DFT results

Formula; Space group; Case; Method; Highest power factor over relaxation time (300 K) [×10¹⁰ W/(m K² s)]; Highest power factor over relaxation time (600 K) [×10¹⁰ W/(m K² s)]; Highest power factor over relaxation time (900 K) [×10¹⁰ W/(m K² s)]
Sr5SeS4; C2/m; electrons; r2SCAN with spin–orbit coupling; 10; 29; 51